Calculated properties

cubic SrPd2(110) on top of cubic ScPtSb(110) by r2SCAN+rVV10 (remark: this method failed a lab check: work of separation) → work of interfacial separation 2.13 J/m²
WRuSiGe3 (Amm2) by DFT-PBEsol → lowest optical phonon frequency at Γ (imaginary shown as negative) 70.96 1/cm
W2O4(PO4) (P212121) by r2SCAN+U → Drude plasma frequency 2.46 eV, root-mean-square Fermi velocity 6.96 ×10⁵ m/s, bulk resistivity × electron mean free path 57.3 ×10⁻¹⁶ Ω m², lowest plasma frequency ωp 0.19 eV, maximum plasma frequency 3.13 eV, ρ × λ (best axis) 36.0 ×10⁻¹⁶ Ω m²
BaAu2SnSe3S (P1) by HSE06 + spin-orbit coupling → 600 K conductivity-to-relaxation-time ratio (undoped) 1.2e-05 ×10¹⁸ per Ω m s, 900 K conductivity-to-relaxation-time ratio (undoped) 0.0015 ×10¹⁸ per Ω m s
Cr2MoO6 (P42/mnm) by r2SCAN+U shifted to the HSE06 gap → calculated E_onset − Eg 0.25 eV, direct absorption onset at α = 10 μm⁻¹ 2.59 eV, α at 589 nm (direct transitions only) 0.00 per μm, ideal solar conversion efficiency of a 0.5 micron thick PV cell without phonon-assisted absorption 12.3 %
amorphous Si-Al-O-N (cation ratio Si:Al = 75:25, N/(N+O) = 0.05) by DFT-r2SCAN (remark: a learned potential made the glass) → static relative permittivity εr 4.835
Nb2InC MAX phase (P63/mmc) by DFT-r2SCAN → mean force-constant self-term for Nb 251 N/m, mean force-constant self-term for In 107 N/m, mean force-constant self-term for C 239 N/m
Mg5AgIn6 (Immm) by DFT-r2SCAN → ε2 at 0.5 eV excluding the intraband (Drude) term 63, ε2 at 0.75 eV excluding the intraband (Drude) term 20, ε2 at 1 eV excluding the intraband (Drude) term 17, ε2 at 1.25 eV excluding the intraband (Drude) term 33, ε2 at 1.5 eV excluding the intraband (Drude) term 29, ε2 at 2 eV excluding the intraband (Drude) term 25
AlN (Fm-3m), (100) surface, ending in AlN over AlN, from the bulk band edges by DFT-r2SCAN → CBM depth below vacuum -0.72 eV; vs experiment: AlN (P63mc): surface electron affinity 1.9 eV
hexagonal BN, C-H pair (C_N–H_i) by DFT-HSE06 → total spin moment for q = 0 0 Bohr magnetons
GaSbTe3 (P21/m) by r2SCAN+rVV10 → volume 33.2 Å^3/atom
double perovskite NaBa2O6I, (110) face, 8.8 Å film by PBEsol+D3 → CBM depth below vacuum 3.01 eV
CsZnVCl6 (C2) by r2SCAN+U+rVV10 → density-of-states mass of conduction electrons 10 mₑ, NC (300 K) 8.4e+20 per cm³, splitting between the lowest CB and the next like-spin CB 1.19 eV, hole mass 21 mₑ, hole density-of-states effective mass 11 mₑ, effective density of states in the valence band at room temperature 9.5e+20 per cm³
VMnGe (Pnma) by DFT-r2SCAN → Mn–Ge nearest-neighbor distance 2.45 angstrom, V–Ge nearest-neighbor distance 2.58 angstrom
CaMnF6 (R-3), +1.5% biaxial strain in the (0001) plane, other dimensions held by HISS → lowest optical phonon frequency at Γ (imaginary shown as negative) 32.88 1/cm
Y2Pd3ZnSi4 (P-4m2) by DFT-r2SCAN → silicon 3p occupation number per atom 3.1, centroid of the occupied Si 3p PDOS (EF = 0) -3.64 eV
KHgF2 (Pm) by r2SCAN shifted to the HSE06 gap → direct absorption onset at α = 1 μm⁻¹ 4.58 eV, calculated E_onset − Eg 1.04 eV, direct absorption onset at α = 10 μm⁻¹ 4.65 eV, α at 589 nm (direct transitions only) 0.00 per μm, ideal solar conversion efficiency of a 0.5 micron thick PV cell without phonon-assisted absorption 0.0 %
RhCu3 (I4/mmm) by DFT-r2SCAN → magnetic moment per atom 0.00 μ_B/atom
ZnInGa2 (P4/mmm) by DFT-r2SCAN → Drude plasma frequency 9.93 eV, root-mean-square Fermi velocity 14.9 ×10⁵ m/s, bulk resistivity × electron mean free path 7.75 ×10⁻¹⁶ Ω m², lowest plasma frequency ωp 9.35 eV, maximum plasma frequency 10.21 eV, ρ × λ (best axis) 7.46 ×10⁻¹⁶ Ω m²
wolframite-type MgMoO4 (P2/c) by DFT-PBEsol (remark: doubtful) → orientationally averaged effective hole mass (harmonic average) 2.957 mₑ
KOH·4H2O (P21/c), (100) face, terminated by H over OH2 by r2SCAN+rVV10 → surface energy σ 0.31 J/m²
Cd2HgSe3 (Cc), +1.5% biaxial strain in the (001) plane, other dimensions held by Stillinger-Weber (force field) → lowest optical phonon frequency at Γ (imaginary shown as negative) 59.72 1/cm
La5YIn3 (P63/mcm) by DFT-r2SCAN → La–In nearest-neighbor distance 3.22 angstrom, first-neighbor distance r(La–La) 3.55 angstrom, first-neighbor distance r(Y–Y) 3.55 angstrom
Ca2NF (R3m) by DFT-r2SCAN → energy above the ground-state hull 79 meV atom⁻¹, atomization energy per atom 4.64 eV/atom, density 3.01 g cm⁻³